Computed values

## GaN (000-1)–RhGa interface
r2SCAN results
interface energy E_int: 1.96 J m⁻²

## SbH₄Br (P4/nmm)
vdW-DF-C09 results
GH: 12.11 GPa
Hill Young's modulus EH: 31.29 GPa
elastic stiffness constant C11: 40.81 GPa
elastic stiffness constant C12: 9.95 GPa
elastic stiffness constant C13: 21.66 GPa
elastic stiffness constant C33: 40.47 GPa

## Gd₈Sn₃O₈ (C2/m)
r2SCAN results
remark: has imaginary modes; may be too low, without LO-TO splitting
highest lattice vibrational frequency: 567 cm⁻¹

## Na3Mn2NpS6 (C2/m)
HSE06 results
calculated Eg (one spin channel): 3.58 eV